Simulation summary

[PW91] Fe3Si (Pm-3n): magnetic moment = 6.00 μB per formula unit
[PBEsol] C15 V2Hf (Fd-3m, #227): magnetic moment = 0.00 μB per formula unit
[LDA] Sr2TiRuO6 (P4/mmm): magnetic moment = 0.00 μB per formula unit
[r2SCAN+U] CoO (P42/mnm): magnetic moment = 0.00 μB per formula unit
[r2SCAN] Ag4CuRh (Pmmm, #47) (remark: another spin order may be lower): magnetic moment = 0.74 μB per formula unit
[WC] SnInMn6C2 (P4/mmm, #123) (remark: another spin order may be lower): magnetic moment = 7.19 μB per formula unit
[r2SCAN] Tl4Os7ThPr22 (Cmc21, #36) (remark: 4f moments left out): magnetic moment = 0.00 μB per formula unit
[r2SCAN+U+rVV10] MoVCl6 (R-3, #148): magnetic moment = 5.00 μB per formula unit
[r2SCAN+U] NiBi2O6 (P312, #149): magnetic moment = 0.00 μB per formula unit
[PBE] TlHgLa (P63mc, #186): magnetic moment = 0.00 μB per formula unit
[r2SCAN] La3V2N6 (I4/mmm): magnetic moment = 0.00 μB per formula unit
[r2SCAN+rVV10] Be4LaCsN4 (P4/nbm, #125): magnetic moment = 0.00 μB per formula unit
[WC] Ni2Rb3KO4 (Amm2, #38) (remark: another spin order may be lower): magnetic moment = 4.0 μB per formula unit
[r2SCAN] β-gallium oxyhydroxide: magnetic moment = 0.00 μB per formula unit
[r2SCAN+U+rVV10] CrTl2Cl5 (P4/mmm, #123): magnetic moment = 0.00 μB per formula unit
[r2SCAN+rVV10] bismuth sulfoiodide (BiSI) (Pmmn, #59): magnetic moment = 0.00 μB per formula unit
[r2SCAN] ZnMgO2 (P3m1, #156): magnetic moment = 0.00 μB per formula unit
[PBE] ErAl2 (Fd-3m) (remark: other calculations of this phase find no net moment): magnetic moment = 2.55 μB per formula unit
[r2SCAN] Be2BaN2 (I4/mcm, #140): magnetic moment = 0.00 μB per formula unit
[PBEsol] AlCuAgMn (F-43m, #216) (remark: another spin order may be lower): magnetic moment = 3.61 μB per formula unit
[r2SCAN] LuAlF6 (Fm-3m): magnetic moment = 0.00 μB per formula unit
[PBEsol+SOC] Fe2CoGe (F-43m): magnetic moment = 5.01 μB per formula unit
[PBEsol+SOC] rutile vanadium dioxide (P42/mnm, #136): magnetic moment = 0.99 μB per formula unit
[r2SCAN+rVV10] Al4RuLaGe2 (P4/mmm, #123): magnetic moment = 0.00 μB per formula unit
[r2SCAN] Ta2MgN4 (P41212, #92): magnetic moment = 0.00 μB per formula unit
[PBE+U] LuCrO3 (Pnma) (remark: not the ground state): magnetic moment = 3.0 μB per formula unit
[r2SCAN+U] Li4MnPdO6 (C2): magnetic moment = 3.0 μB per formula unit
[r2SCAN] Al2CoS4 (Fd-3m, #227): magnetic moment = 0.00 μB per formula unit
[r2SCAN] BiZn6Al6Ir5O24 (P-3m1): magnetic moment = 0.00 μB per formula unit
[r2SCAN] Al2RuHf6 (P-62m, #189): magnetic moment = 0.00 μB per formula unit
[r2SCAN] Ni3Mo (P4/mmm, #123) (remark: doubtful; another spin order may be lower): magnetic moment = 1.51 μB per formula unit
[r2SCAN+U] VSn2Sr3O9 (C2/m, #12): magnetic moment = 0.00 μB per formula unit